First-principles data

formula  symmetry  functional  remark  result
cobalt aluminum silicide Co<sub>3</sub>Al<sub>3</sub>Si  R-3m  r²SCAN  -  maximum phonon frequency 446 cm-1; mean vibrational frequency 262 cm-1; Debye temp. (from avg. phonon frequency) 503 K; maximum phonon gap 18 cm-1; zero-point energy (ZPE) 48.8 meV per atom; specific heat at constant volume at 298 K 0.529 J/g·K
rubidium nickel sulfide Rb<sub>2</sub>Ni<sub>3</sub>S<sub>4</sub>  Fmmm  r²SCAN  -  maximum phonon frequency 379 cm-1; mean vibrational frequency 201 cm-1; Debye temp. (from avg. phonon frequency) 386 K; maximum phonon gap 16 cm-1; zero-point energy (ZPE) 37.4 meV per atom; specific heat at constant volume at 298 K 0.428 J/g·K
dysprosium orthoaluminate  Pnma  r²SCAN  -  maximum phonon frequency 759 cm-1; maximum ω<sub>LO</sub>(Γ) 759 cm-1; mean vibrational frequency 400 cm-1; Debye temp. (from avg. phonon frequency) 768 K; maximum phonon gap 32 cm-1; zero-point energy (ZPE) 74.4 meV per atom
Ni<sub>2</sub>CrTi<sub>3</sub>(PO<sub>4</sub>)<sub>6</sub>  R3  r2SCAN+U  -  maximum phonon frequency 1259 cm-1; maximum ω<sub>LO</sub>(Γ) 1259 cm-1; mean vibrational frequency 497 cm-1; Debye temp. (from avg. phonon frequency) 954 K; maximum phonon gap 233 cm-1; zero-point energy (ZPE) 92.5 meV per atom
lithium zinc thiophosphate  I-4  r²SCAN  -  maximum phonon frequency 585 cm-1; maximum ω<sub>LO</sub>(Γ) 585 cm-1; mean vibrational frequency 270 cm-1; Debye temp. (from avg. phonon frequency) 517 K; maximum phonon gap 77 cm-1; zero-point energy (ZPE) 50.2 meV per atom
cobalt platinum sulfide Co<sub>5</sub>PtS<sub>8</sub>  F-43m  r²SCAN  -  maximum phonon frequency 442 cm-1; mean vibrational frequency 258 cm-1; Debye temp. (from avg. phonon frequency) 495 K; maximum phonon gap 6 cm-1; zero-point energy (ZPE) 48.0 meV per atom; specific heat at constant volume at 298 K 0.407 J/g·K
AgMgF6  P-1  r²SCAN  -  maximum phonon frequency 620 cm-1; maximum ω<sub>LO</sub>(Γ) 615 cm-1; mean vibrational frequency 283 cm-1; Debye temp. (from avg. phonon frequency) 542 K; maximum phonon gap 25 cm-1; zero-point energy (ZPE) 52.6 meV per atom
barium cobalt vanadium oxide BaCoV<sub>2</sub>O<sub>8</sub>  P-3  r2SCAN+U  -  maximum phonon frequency 949 cm-1; mean vibrational frequency 394 cm-1; Debye temp. (from avg. phonon frequency) 756 K; maximum phonon gap 147 cm-1; zero-point energy (ZPE) 73.3 meV per atom; specific heat at constant volume at 298 K 0.512 J/g·K
K<sub>3</sub>AuSn<sub>4</sub> intermetallic  Pmmn  r²SCAN  -  maximum phonon frequency 182 cm-1; mean vibrational frequency 91 cm-1; Debye temp. (from avg. phonon frequency) 174 K; maximum phonon gap 26 cm-1; zero-point energy (ZPE) 16.9 meV per atom; specific heat at constant volume at 298 K 0.248 J/g·K
CaSnO3  Pnma  r²SCAN  -  maximum phonon frequency 726 cm-1; maximum ω<sub>LO</sub>(Γ) 726 cm-1; mean vibrational frequency 338 cm-1; Debye temp. (from avg. phonon frequency) 648 K; maximum phonon gap 42 cm-1; zero-point energy (ZPE) 62.8 meV per atom
BaMo3Te3  P63/m  r2SCAN+rVV10  -  maximum phonon frequency 268 cm-1; mean vibrational frequency 143 cm-1; Debye temp. (from avg. phonon frequency) 275 K; maximum phonon gap 0 cm-1; zero-point energy (ZPE) 26.6 meV per atom; specific heat at constant volume at 298 K 0.206 J/g·K
Ag<sub>2</sub>SnTeSe<sub>2</sub>  Cmc2<sub>1</sub>  r2SCAN+rVV10  may be too low, without LO-TO splitting  maximum phonon frequency 254 cm-1
H<sub>2</sub>SeO<sub>4</sub>  P2<sub>1</sub>2<sub>1</sub>2<sub>1</sub>  r2SCAN+rVV10  -  maximum phonon frequency 3097 cm-1; maximum ω<sub>LO</sub>(Γ) 3097 cm-1; mean vibrational frequency 748 cm-1; Debye temp. (from avg. phonon frequency) 1435 K; maximum phonon gap 1544 cm-1; zero-point energy (ZPE) 139.1 meV per atom
Cu<sub>2</sub>CdGeTe<sub>2</sub>Se<sub>2</sub>  C2  r2SCAN+rVV10  may be too low, without LO-TO splitting  maximum phonon frequency 259 cm-1
C<sub>2</sub>H<sub>6</sub>ClCuSe  P2<sub>1</sub>/c  r2SCAN+rVV10  -  maximum phonon frequency 3173 cm-1; mean vibrational frequency 1037 cm-1; Debye temp. (from avg. phonon frequency) 1990 K; maximum phonon gap 1553 cm-1; zero-point energy (ZPE) 192.9 meV per atom; specific heat at constant volume at 298 K 0.660 J/g·K
gallium aluminum chromium sulfide GaAl<sub>2</sub>CrS<sub>6</sub>  C2/c  r²SCAN  -  maximum phonon frequency 518 cm-1; maximum ω<sub>LO</sub>(Γ) 518 cm-1; mean vibrational frequency 258 cm-1; Debye temp. (from avg. phonon frequency) 495 K; maximum phonon gap 20 cm-1; zero-point energy (ZPE) 48.0 meV per atom